Simulation summary

r2SCAN with HSE06 band edges gives interstitial Sn in Ba2Sn [Pnma] (in the growth that favours it most) (remark: further charges may be stable) a formation energy in the +1 charge state with the Fermi level at the valence band maximum of 1.52 eV. r2SCAN with HSE06 band edges gives a vacancy on the S sublattice (V$_{\mathrm{S}}$) in Ag$_{3}$BiS$_{3}$ [P2$_{1}$/c] (site 4e, (x, y, z) = (0.44, 0.66, 0.6), μ limit with the lowest defect E$_{form}$) (remark: further charges may be stable) a formation energy in the +2 charge state with the Fermi level at the valence band maximum of -0.02 eV, a formation energy in the 0 charge state with the Fermi level at the valence band maximum of 1.27 eV, a formation energy in the -1 charge state with the Fermi level at the valence band maximum of 2.94 eV and a formation energy in the -2 charge state with the Fermi level at the valence band maximum of 4.32 eV. r2SCAN with HSE06 band edges predicts that a Cl-for-O substitution (Cl$_{\mathrm{O}}$) in Mg$_{5}$ZnO$_{6}$ [C2/m] (8j position, fractional coordinates 0.25, 0.17, 0.25, at the defect's most favourable allowed chemical potentials) has a formation energy in the +1 charge state with the Fermi level at the valence band maximum of 0.03 eV and a formation energy in the 0 charge state with the Fermi level at the valence band maximum of 5.49 eV. r2SCAN+rVV10 with HSE06 band edges gives a vacancy on the Cd sublattice (V$_{\mathrm{Cd}}$) in CdGaSbS [R3m] (under the most favorable growth conditions for the defect) a formation energy in the 0 charge state with the Fermi level at the valence band maximum of 2.00 eV, a formation energy in the -1 charge state with the Fermi level at the valence band maximum of 2.03 eV and a formation energy in the -2 charge state with the Fermi level at the valence band maximum of 2.15 eV.